DFT results

Calculations on ε-Bi$_{2}$O$_{3}$ with DFT (r2SCAN) yield a mean on site force constant (Bi) of 244 N/m and a mean on site force constant (O) of 161 N/m.